When Zr2NiC (Cmcm) is calculated with DFT (r2SCAN), the 4d orbital population per Zr atom (occupied states) is 2.9, the centroid of the occupied Zr 4d PDOS (EF = 0) is -2.69 eV, the 3d orbital population per Ni atom (occupied states) is 8.8, the centroid of the occupied Ni 3d PDOS (EF = 0) is -2.47 eV, the 2p orbital population per C atom (occupied states) is 3.3 and the centroid of the occupied C 2p PDOS (EF = 0) is -2.84 eV.

We ran DFT-PBEsol on ScGe2InSeS4 (Cm) and found that its lowest optical phonon frequency at Γ (imaginary shown as negative) is -34.30 1/cm.

When Ti on Hf's site in HfSiO4 (I41/amd) is calculated with hybrid DFT (HSE06), the spin magnetic moment in the +1 charge state is 1 μ_B, the spin magnetic moment in the 0 charge state is 0 μ_B, the spin magnetic moment in the -1 charge state is 1 μ_B and the spin magnetic moment in the -2 charge state is 2 μ_B.

We ran r2SCAN+rVV10 on BaLaCuS3 (Cmcm) and found that its elastic stiffness C11 is 113 GPa, its elastic stiffness C12 is 38.9 GPa, its elastic stiffness C13 is 25.7 GPa, its elastic stiffness C22 is 70.6 GPa, its elastic stiffness C23 is 34.7 GPa and its elastic stiffness C33 is 106 GPa.

When Cl1 Mn1 S2 Sb1 (Pnma) is calculated with r2SCAN+rVV10, the elastic stiffness C11 is 68.3 GPa, the elastic stiffness C12 is 33.5 GPa, the elastic stiffness C13 is 24.2 GPa, the elastic stiffness C22 is 98.7 GPa, the elastic stiffness C23 is 30.8 GPa and the elastic stiffness C33 is 57.9 GPa.

When the 121Sb Mössbauer spectrum of Sr2Rh3PdSb4 (P-4m2) is calculated with DFT (r2SCAN), the average Mössbauer isomer shift (IS) referenced to InSb is 1.43 mm/s.

We ran LAK on Ba1 Pd1 Si2 Sn1 (I4mm) (+3% [001]/[110] shear strain) and found that its N(E) within ~0.2 eV of EF is 0.346 states/eV per atom.

We ran DFT (r2SCAN) on O8 Sn1 Ti3 (Immm) and found that its bandgap pressure coefficient αP is 9.2 meV/GPa, its calculated volume deformation potential of the band gap aV is -2.05 eV, its calculated dE_g^dir/d ln V is -2.05 eV and its B is 223 GPa.

We ran r2SCAN+rVV10 on RbAgCrTe3 (P21/m) and found that its DOS(EF) is 0.28 per eV per atom.

When Zr vacancy in ZrS2 (R-3m) is calculated with r2SCAN+rVV10 with HSE06 band edges (remark: further charges may be stable), the zero-phonon energy for hole capture at a centre of charge -2 is 0.82 eV.

When Ga2 Hf6 Zn1 (P-62m) is calculated with DFT (r2SCAN), the unsigned quadrupole coupling constant (QCC) of Ga is 39.4 MHz and the maximum gallium nuclear quadrupole resonance (NQR) frequency is 19.7 MHz.

When a random alloy of Ti0.5V1.5AlC (P63/mmc) is calculated with DFT (r2SCAN), the mean nearest-neighbor Ti–C bond distance is 2.08 Å and the mean nearest-neighbor V–C bond distance is 2.02 Å.